| Compound | Symmetry | Case | Method | Calculated energy gap [eV] |
|---|---|---|---|---|
| Cs2SiH6 | Fm-3m | -1% uniaxial strain along [001] | GAM | 2.12 |
| rhombohedral Mo1 O6 Zn3 | #146 | biaxial ε_∥ = +1%, (0001) plane | RS-DDH | 3.52 |
| hexagonal Au2 Ca1 | #194 | - | HSE06 | 0.00 |
| tetragonal Bi1 Ga1 In5 | #123 | - | r²SCAN | 0.00 |